Computed values

When Fe2AlSe2 (No. 139) is calculated with hybrid DFT (HSE06) (remark: another spin order may be lower), the total magnetic moment per formula unit is 6.13 μB.
We ran DFT-LDA on K2AgCoF6 (Fm-3m) (remark: other calculations of this phase find no net moment) and found that its total magnetic moment per formula unit is 3.11 μB.
When KCa2Ta3O10 (Amm2) is calculated with DFT (r2SCAN), the total magnetic moment per formula unit is 0.00 μB.
We ran r²SCAN+rVV10 on YAlSe3 (No. 62) and found that its total magnetic moment per formula unit is 0.00 μB.
We ran r²SCAN+SOC on Mg6Co2Ag (P-3m1) (remark: another spin order may be lower) and found that its total magnetic moment per formula unit is 3.10 μB.
When LaMg12 (No. 139) is calculated with DFT (r2SCAN), the total magnetic moment per formula unit is 0.00 μB.
When delafossite CuCoO2 is calculated with r²SCAN+U, the total magnetic moment per formula unit is 0.00 μB.
When RhAs (Pnma) is calculated with DFT (r2SCAN), the total magnetic moment per formula unit is 0.00 μB.
When SrPdIrO6 (No. 163) is calculated with DFT (r2SCAN), the total magnetic moment per formula unit is 0.00 μB.
We ran DFT (PBEsol) on LaInTe (No. 129) and found that its total magnetic moment per formula unit is 0.00 μB.
When Ba9W7O27 (No. 166) is calculated with DFT (r2SCAN), the total magnetic moment per formula unit is 0.00 μB.
When Ag2AuSn (No. 59) is calculated with DFT (PBEsol), the total magnetic moment per formula unit is 0.00 μB.